DFT results

S5 Se3 Sn3 Zr1 in R3m by PBEsol+SOC => computed direct gap E_g,dir 0.155 eV
lanthanum gold antimonide (La₂Au₃Sb) in Pmm2 by DFT (r2SCAN) => atomic volume 25.8 Å^3/atom
YSeF in P21/m, electrons by r²SCAN + spin-orbit coupling => thermopower at room temperature for a doping level of 1e+18 cm⁻³ -595 μV K⁻¹, thermopower at room temperature for a doping level of 1e+19 cm⁻³ -398 μV K⁻¹, thermopower at room temperature for a doping level of 1e+20 cm⁻³ -209 μV K⁻¹, thermopower at room temperature for a doping level of 1e+21 cm⁻³ -55 μV K⁻¹
calcium iridium arsenide (CaIr₂As₂) in I4/mmm by hybrid DFT (HSE06) => atomic volume 18.9 Å^3/atom
M'-yttrium orthotantalate, point defect Ru(Ta), 1 in 4 by DFT (r2SCAN) => cell length a 5.103 Å, cell length b 5.473 Å, lattice parameter c 5.310 Å, average nearest-neighbor distance at the 6-coordinate dopant site 1.978 Å, relative change in volume per atom -0.044 %
Ag2 Cs4 P1 S8 V1 in P1 by hybrid DFT (HSE06) => computed band-gap energy 2.32 eV
Rb2CoVS4 in Fddd by r²SCAN+rVV10 => electron effective mass 20.00 mₑ
lanthanum aluminum oxide (LaAl₃O₆) in C2/c by DFT (r2SCAN) => hole eff. mass (11° from a) 1.8 mₑ, m_h* (11° from c*) 2.9 mₑ, hole mass along the b-axis 11 mₑ
SrRu2O6 in P-31m by DFT (r2SCAN) => second-order elastic constant C11 222 GPa, second-order elastic constant C12 120 GPa, second-order elastic constant C13 65.3 GPa, second-order elastic constant C33 101 GPa, second-order elastic constant C44 40.6 GPa, second-order elastic constant C15 14.6 GPa
Eu1 I3 Sb1 Yb2 in P4/mmm by r²SCAN+rVV10 => computed band-gap energy 0.00 eV
LiSr2AgO4 in P4/mmm, -3% uniaxial strain along [001] by HSEsol => min. optical phonon freq. at Γ (imag. as negative) 115.3 cm-1
Ga2 O11 Si4 in P1̄ by MACE-MPA-0+D3(BJ) (machine-learned potential) => polycrystalline shear modulus in the Voigt-Reuss-Hill approximation 30.40 GPa, Young's modulus E in the Hill approximation 79.52 GPa, ν_H 0.308
tin zirconium oxide (Sn₂ZrO₄) in P4₂/mbc by DFT (PBEsol) => atomic volume 17.2 Å^3/atom
Zr3Zn2Al3 in Cmcm by DFT (r2SCAN) => Zr 4d projected DOS at the Fermi level (states/eV per Zr atom) 0.78, Zn 3d projected DOS at the Fermi level (states/eV per Zn atom) 0.017, Al 3p projected DOS at the Fermi level (states/eV per Al atom) 0.14
UO2(O2)·4H2O in C2/c by r²SCAN + spin-orbit coupling => spin-orbit-induced spin splitting in the valence band 0.00 meV, valence-band linear Rashba/Dresselhaus spin-splitting coefficient 0.00 eV Å, conduction band spin-splitting energy 0.00 meV, conduction-band spin-splitting coefficient α 0.00 eV Å
Ag1 H4 N1 S4 W1 in I4̄ by rVV10 => min. optical phonon freq. at Γ (imag. as negative) -174.1 cm-1
half-Heusler LiZnAs in F-43m by DFT (r2SCAN) => max. EO coefficient r_ij 6.50 pm/V, maximum n³r 213 pm/V, largest electro-optic n³r normalised to the permittivity along the field 13.4 pm/V, refractive index 3.198
Ge2 Pb2 S1 Te3 in R3m, +3.6% biaxial strain in the (0001) plane, other dimensions held by PET-OMat-S (machine-learned potential) => ΔE vs. the undeformed cell 18.60 meV per atom, average in-plane stress (σ_xx + σ_yy)/2 (tensile > 0) 2.550 GPa
C₈H₅BrN₄ in P2₁/c by r²SCAN+rVV10 shifted to the HSE06 gap => RI (long-wavelength limit) 1.88, high-frequency dielectric constant 3.53, index of refraction n for 589 nm light 1.94, optical birefringence (λ → ∞) 0.517, birefringence at a wavelength of 589 nm 0.591, Abbe value 18
Na-La-Pd-In compound NaLaPd₂In₄ in Amm2 by DFT (r2SCAN) => distance between the nearest palladium and indium atoms 2.73 Å, distance between the nearest sodium and palladium atoms 2.87 Å, distance between the nearest lanthanum and palladium atoms 2.89 Å
strontium calcium platinum antimonide (Sr₂CaPt₄Sb₃) in P4̄m2 by DFT (r2SCAN) => reflectance at 450 nm 38 %, reflectance at 550 nm 46 %, reflectance at 633 nm 50 %, reflectance at 650 nm 50 %
Ag-Ga-Al compound Ag₃Ga₆Al in P3̄m1 by DFT (r2SCAN) => 4d-projected electron count per Ag site in the occupied bands 9.7, normalized first moment of the occupied Ag 4d projected density of states about E_F -5.48 eV, 4s-projected electron count per Ga site in the occupied bands 1.2, normalized first moment of the occupied Ga 4s projected density of states about E_F -5.87 eV, 4p-projected electron count per Ga site in the occupied bands 2.1, normalized first moment of the occupied Ga 4p projected density of states about E_F -4.13 eV
silver bismuth chromium oxide (AgBiCr₄O₁₄) in I4 by DFT (r2SCAN) => principal EFG component V_zz at the Ag site 5.60 ×10²¹ V/m², EFG asymmetry parameter η at the Ag site 0.00, principal EFG component V_zz at the Bi site 6.94 ×10²¹ V/m², EFG asymmetry parameter η at the Bi site 0.00, magnitude of C_Q(Bi) 70.8 MHz, highest NQR transition frequency for Bi 11.8 MHz
TaFe4Zn in F-43m by DFT (r2SCAN) => bulk modulus B_0 178 GPa
Ag9Zn2 in C2/m by vdW-DF-cx => computed band-gap energy 0.00 eV
K2 O8 Pb1 Se2 in R3̄m, -2.4% biaxial strain in the (11-20) plane by DFT (PBEsol) => min. optical phonon freq. at Γ (imag. as negative) -28.52 cm-1, ⟨ε_∞⟩ 3.364, mean long-wavelength refractive index 1.834
Ba2 O6 Sb1 Zn1 in R3̄m by DFT (r2SCAN) => energy separation to the next valence band of the same spin 0.00 eV
scandium thorium iodide (ScThI₆) in P3̄1m by r²SCAN+rVV10 => atomic volume 42.2 Å^3/atom
ZrSi3 in Cmcm by DFT (r2SCAN) => net spin moment 0.00 Bohr magnetons per atom
Cl6 Ge1 Mn1 Na2 in R3 by r²SCAN+U => E above hull 44 meV per atom, D_calc 2.66 g/cc
SiO₂ (silicon(IV) oxide) in C2/c, (112̄) facet, O-terminated, with O beneath by DFT (r2SCAN) => E_SS − E_V (filled surface states) 3.47 eV, empty surface state depth below E_C 2.50 eV, average surface stress (f_xx + f_yy)/2 (positive in tension) 2.1 N/m
Sr-Cu compound SrCu in P6₃/mmc by r²SCAN+rVV10 => σ_abs/V for a small spherical nanoparticle in water at λ = 400–700 nm 44 μm²/μm³, σ_abs/V for a small spherical nanoparticle in water at λ = 700–1350 nm 7.6 μm²/μm³